Computed values

Q: What does r²SCAN+rVV10 give for C$_{10}$H$_{10}$N$_4$ (P$\bar{1}$)?
A: The C$_{11}$ is 16.2 GPa, the C$_{12}$ is 10.7 GPa, the C$_{13}$ is 6.8 GPa, the C$_{22}$ is 17.8 GPa, the C$_{23}$ is 14.6 GPa and the C$_{33}$ is 34.4 GPa.

Task: estimate the DFT-r2SCAN result for SrY2F8 (C2/m).
Answer: C$_{46}$ -6.1 GPa

Task: estimate the DFT-r2SCAN result for InAlF$_4$ (C2/c).
Answer: C$_{44}$ 56.5 GPa, C$_{55}$ 19.2 GPa, C$_{66}$ 34.0 GPa, C$_{15}$ 15.5 GPa, C$_{25}$ 2.5 GPa and C$_{35}$ -15.7 GPa

Q: What does DFT-r2SCAN give for Suzuki-type Li$_6$MgBr$_8$?
A: The C$_{11}$ is 42.3 GPa, the C$_{12}$ is 16.1 GPa and the C$_{44}$ is 18.6 GPa.